With DFT-r2SCAN, we obtain for rhombohedral InPd$_4$Sc$_2$Sn (R-3m) a cell volume (hexagonal axes, 24 atoms) of 418.6 Å³.
Calculations on rhombohedral barium zirconium borate (R-3c) with r2SCAN+rVV10 yield a cell volume V (hexagonal axes) of 778.2 Å³, a number of formula units Z of 6 and a volume per atom of 12.97 Å³.
With DFT-r2SCAN, we obtain for rhombohedral Ce$_3$N$_4$ (R-3m) a unit cell volume (hexagonal axes) of 322.3 Å³ and a number of formula units Z of 3.
Calculations on La3Bi2Te (Immm) with r2SCAN+rVV10 yield a unit-cell volume of 425.8 Å³ and a number of atoms in the cell of 12.